Simulation summary

compound; symmetry; theory; result
CSi₃Ge₄; P3m1, #156; DFT-PBEsol; "cell volume V (8 atoms) 151.0 Å³; volume per atom 18.87 Å³"
LiBiZnO₄; Imma, #74; DFT-r2SCAN; "cell volume 344.1 Å³; number of atoms in the cell 28"